DFT results

r²SCAN predicts that Y3IrPd2Sn3 (#189) has an energy above the hull (EAH) of 0.0 meV per atom, a cohesive energy E_c of 5.14 eV/atom, a density of states at the Fermi level of 0.43 per eV per atom, a bare electronic specific heat coefficient γ of 9.18 mJ/(mol K²), a calculated density of 8.80 g cm⁻³ and a formation enthalpy with spin-orbit coupling of -0.974 eV/atom.

r²SCAN predicts that Pd2Cu3Au (#65) has an energy above the hull (EAH) of 6 meV per atom, a cohesive energy E_c of 4.02 eV/atom, a density of states at the Fermi level of 0.24 per eV per atom, a bare electronic specific heat coefficient γ of 3.42 mJ/(mol K²), a calculated density of 12.18 g cm⁻³ and a formation enthalpy with spin-orbit coupling of -0.139 eV/atom.